## ilmenite-type TiSnO3, start: r²SCAN, carriers: holes
G0W0 from r²SCAN, with spin-orbit coupling where it matters, averaged at 300 K, over all directions results
⟨mh*⟩ (G₀W₀): 0.52 m₀

## Ga4GeSb2Te [I-42m]
G0W0 from r²SCAN, with spin-orbit coupling where it matters, averaged at 300 K, over all directions results
⟨mh*⟩ (G₀W₀): 0.293 m₀